Simulation summary

Compound	Symmetry	Theory	Remark	Result
Fe$_3$Co$_4$Al	No. 123	DFT (r2SCAN)	-	unit cell volume (Z = 1) 91.52 Å³
CsCl-type TiFe	-	DFT (r2SCAN)	-	unit cell volume (Z = 1) 25.36 Å³; volume per atom 12.68 Å³
Sc$_2$Ti$_6$AsP$_3$	No. 38	PET-OMAD-S (machine-learned potential)	-	unit cell volume 371.0 Å³; number of formula units Z 2
zeta-MnZn$_{13}$	-	DFT (r2SCAN)	-	unit cell volume (Z = 2) 412.2 Å³
KHgBiBr$_3$Cl$_3$	No. 1	DFT-PBEsol	doubtful: it relaxed to a cell whose proportions differ from the given one's by over 8%	unit cell volume (9 atoms) 304.5 Å³
CdHgZn2S4	R3m	PBEsol+U	-	unit cell volume (hexagonal axes) 517.7 Å³; number of formula units Z 3
Li$_2$CuNiO$_4$	No. 119	DFT (r2SCAN)	-	unit cell volume (16 atoms) 131.4 Å³
3R-ZrCl2	R3m	BLYP	it relaxed far from the starting structure	unit cell volume (hexagonal axes) 346.2 Å³; number of formula units Z 3
TaO$_2$I	No. 63	DFT (r2SCAN)	-	unit cell volume (Z = 4) 315.5 Å³; volume per atom 19.72 Å³
rock-salt SrS	No. 225	DFT (r2SCAN)	-	unit cell volume 221.3 Å³; number of formula units Z 4; volume per atom 27.67 Å³
IrRu5	Cmmm	DFT-PBEsol	-	unit cell volume (12 atoms) 161.4 Å³
NaTi$_2$N$_3$	No. 164	DFT (r2SCAN)	-	unit cell volume (6 atoms) 63.54 Å³
CaZnH$_4$	No. 121	r2SCAN+rVV10	-	unit cell volume 137.9 Å³; number of atoms in the cell 12; volume per atom 11.49 Å³
SrMg2As2	P-3m1	PET-OMat-S (machine-learned potential)	-	unit cell volume (5 atoms) 127.7 Å³
InScGaAlO$_6$	No. 8	MACE-MPA-0 (machine-learned potential)	-	unit cell volume 243.7 Å³; number of formula units Z 2; volume per atom 12.18 Å³
Cu$_2$AlTlSe$_4$	No. 82	PET-OMAD-S (machine-learned potential)	-	unit cell volume (16 atoms) 370.3 Å³